Task: estimate the r²SCAN result for Al₂As₃In [#8] (Cm order).
Answer: electron effective mass 0.10 m_e